{"compound": "Rh2NbAl", "space_group": "I4/mmm", "system": "(112) surface", "method": "RPBE", "DFT (RPBE) adsorption energy for H* [eV]": -0.37}